Task: estimate the PBE result for CsCuO2 [Cmcm].
Answer: ρ_calc 4.14 g/cm³, signed distance to the hull of all other phases (positive above) -139 meV atom⁻¹ and E_coh 3.62 eV per atom

Task: estimate the r²SCAN result for NiMo2O7 [R-3].
Answer: ρ_calc 3.39 g/cm³, signed distance to the hull of all other phases (positive above) 18 meV atom⁻¹ and E_coh 5.49 eV per atom

Task: estimate the r2SCAN+rVV10 result for SrCaAl4As4 [P-3m1].
Answer: ρ_calc 3.74 g/cm³, signed distance to the hull of all other phases (positive above) 41 meV atom⁻¹ and E_coh 3.96 eV per atom

Q: What does optB86b-vdW give for CsNbB2O6 [Cm]?
A: The ρ_calc is 3.84 g/cm³ and the signed distance to the hull of all other phases (positive above) is -11 meV atom⁻¹.

Q: What does r²SCAN give for Cu2PO4 [C2/c]?
A: The ρ_calc is 4.50 g/cm³, the signed distance to the hull of all other phases (positive above) is 56 meV atom⁻¹ and the E_coh is 4.71 eV per atom.

Task: estimate the r²SCAN result for Cs2LaI3Br2 [Cmcm].
Answer: ρ_calc 4.53 g/cm³, signed distance to the hull of all other phases (positive above) 92 meV atom⁻¹ and E_coh 3.35 eV per atom

Q: What does r²SCAN give for Pb2WO5 [C2/m]?
A: The ρ_calc is 7.98 g/cm³, the signed distance to the hull of all other phases (positive above) is 4 meV atom⁻¹ and the E_coh is 5.35 eV per atom.

Q: What does r²SCAN give for UPtAs [P63/mmc]?
A: The ρ_calc is 13.41 g/cm³, the signed distance to the hull of all other phases (positive above) is -20 meV atom⁻¹, the E_coh is 5.68 eV per atom and the DOS at E_F is 0.70 per eV per atom.